formula  space group  case  method  isomer shift against Ir metal (Ir) [mm/s]
Li2Mg2NiIrSn2  P-4m2  193Ir Mössbauer spectrum  r2SCAN  -0.16
CaZrIr2  P4/mmm  193Ir Mössbauer spectrum  r2SCAN  1.27
CaIr2GeSi  I4mm  193Ir Mössbauer spectrum  r2SCAN  -0.39
La2Ni3IrSb4  P-4m2  193Ir Mössbauer spectrum  r2SCAN  -0.74
Ta2MoIr  P4/mmm  193Ir Mössbauer spectrum  r2SCAN  1.37
SrIr2Si2  Fddd  193Ir Mössbauer spectrum  r2SCAN  0.31
La2IrPd3Sb4  P-4m2  193Ir Mössbauer spectrum  r2SCAN  -0.88
LaIr4Sn6  I-42m  193Ir Mössbauer spectrum  r2SCAN  -0.72
Co2Ni6Ir  C2/m  193Ir Mössbauer spectrum  r2SCAN  0.95
La3IrPt2Zn3  P-62m  193Ir Mössbauer spectrum  r2SCAN  1.07
Ca4IrGa3  Pmm2  193Ir Mössbauer spectrum  r2SCAN  1.51
Sr6Ca3Ir  Cmcm  193Ir Mössbauer spectrum  r2SCAN  2.91
Ca5IrAu2  Pbam  193Ir Mössbauer spectrum  r2SCAN  2.48
CaRhIr  Imma  193Ir Mössbauer spectrum  r2SCAN  1.67
Ni3Ir  I4/mmm  193Ir Mössbauer spectrum  r2SCAN  0.70
MgIrZn  Imma  193Ir Mössbauer spectrum  r2SCAN  0.14
Ir2PdZn8  Cmmm  193Ir Mössbauer spectrum  r2SCAN  0.22
CeIr4B4  P42/n  193Ir Mössbauer spectrum  r2SCAN  0.13
YIrGa4  Cmcm  193Ir Mössbauer spectrum  r2SCAN  0.43
La3Ir2Pd2Sn4  Immm  193Ir Mössbauer spectrum  r2SCAN  -0.69
BaLaIrO6  P312  193Ir Mössbauer spectrum  r2SCAN  1.48
BaIrGa3  P-1  193Ir Mössbauer spectrum  r2SCAN  0.14
RhIrPt  I4mm  193Ir Mössbauer spectrum  r2SCAN  0.11
LaIrPdP2  P4/nmm  193Ir Mössbauer spectrum  r2SCAN  0.54